First-principles data

2H delafossite copper indium oxide (CuInO2) by PET-OMAD-S (machine-learned potential) → lowest optical phonon at the zone centre (negative if imaginary) 31.65 cm⁻¹, mean linear thermal expansion coefficient at 300 K 2.333 10⁻⁶/K, thermal expansion coefficient across the c axis at 300 K -2.604 10⁻⁶/K, thermal expansion coefficient along the c axis at 300 K 12.21 10⁻⁶/K, mean Grüneisen parameter at 300 K 0.357, heat capacity at constant pressure at 300 K 80.96 J/(mol K)
tetragonal Cd$_3$SnS$_4$ (P4/mmm) by PET-OMAD-S (machine-learned potential) → lowest optical phonon at the zone centre (negative if imaginary) 41.95 cm⁻¹, mean linear thermal expansion coefficient at 300 K 18.31 10⁻⁶/K, thermal expansion coefficient across the c axis at 300 K 18.63 10⁻⁶/K, thermal expansion coefficient along the c axis at 300 K 17.67 10⁻⁶/K, mean Grüneisen parameter at 300 K 2.043, heat capacity at constant pressure at 300 K 197.84 J/(mol K)